DFT results

Cs₂LiInBr₆ (P4/mmm) by revPBE+D3(BJ) -> unit cell volume 341.7 Å³, number of atoms in the cell 10
C3H6Br2Cu2N6 (P21/m) by r2SCAN+rVV10 -> cell volume V (Z = 2) 444.2 Å³, volume per atom 11.69 Å³
Ba3PO2N2H (P21/c) by DFT-r2SCAN -> conventional cell volume 621.7 Å³, number of formula units Z 4, volume per atom 17.27 Å³
Ir₃Si₂ (C2/m) by MACE-MPA-0 (machine-learned potential) -> cell volume (10 atoms) 144.3 Å³
HfIrCu₂ (P4/mmm) by vdW-DF3-opt2 -> unit cell volume (4 atoms) 57.63 Å³
SrCa₂LaIr (P4/mmm) by DFT-r2SCAN -> cell volume (5 atoms) 184.9 Å³
dhcp palladium by vdW-DF-cx -> unit cell volume 58.60 Å³, number of atoms in the cell 4
NaMnAs (P4/nmm) by revPBE -> volume of the conventional unit cell (6 atoms) 125.0 Å³
Th(CO₃)₂ (P4₂/nmc) by r2SCAN+rVV10 -> volume of the conventional unit cell (Z = 2) 252.2 Å³
Li4AuInSn2 (R-3m) by PET-OMat-S (machine-learned potential) -> volume of the conventional unit cell (hexagonal axes) 442.1 Å³, number of formula units Z 3, volume per atom 18.42 Å³
Cu₂HgSnTe₂Se₂ (Fmm2) by DFT-HSE06 -> unit cell volume (Z = 4) 885.1 Å³
copper aluminum dioxide (R3m) by MACE-MPA-0 (machine-learned potential) -> volume of the unit cell (hexagonal axes, Z = 3) 138.8 Å³
Y₂Zr₆SO (Fm-3m) by DFT-r2SCAN -> unit cell volume (Z = 4) 883.0 Å³
strontium titanium trioxide (Amm2) by SevenNet-0+D3(BJ) (machine-learned potential) -> unit cell volume 120.3 Å³, number of formula units Z 2
PtAuInBi (P-6m2) by DFT-r2SCAN -> cell volume V (Z = 2) 182.2 Å³
Sc2BiAlO6 (R-3) by MACE-MPA-0 (machine-learned potential) -> cell volume V (hexagonal axes, Z = 3) 379.3 Å³, volume per atom 12.64 Å³
NaCo2TeO6 (Fdd2) by r2SCAN+U -> cell volume 906.4 Å³, number of formula units Z 8
Pb₂TiSnO₆ (Pmm2) by DFT-r2SCAN -> cell volume 131.2 Å³, number of atoms in the cell 10
GeBiSbS₄ (R3m) by r2SCAN+rVV10 -> cell volume V (hexagonal axes, 21 atoms) 502.7 Å³
Mg₆CdPb₃ (P-3m1) by DFT-r2SCAN -> cell volume V 257.4 Å³, number of atoms in the cell 10
SiSe (Pnma) by r2SCAN+rVV10 -> cell volume (8 atoms) 175.1 Å³, volume per atom 21.89 Å³
La₁₂Ni₂₃Rh₃₆Ga (P-6m2) by DFT-r2SCAN -> unit cell volume 1156 Å³, number of formula units Z 1
LiZn₂ (P6₃/mmc) by r2SCAN+rVV10 -> volume of the conventional unit cell (6 atoms) 83.76 Å³
alpha-VIr (Cmmm) by PET-OMat (a learned potential that was trained on PBE), at its own relaxed structure and not DFT's -> conventional cell volume (Z = 4) 110.7 Å³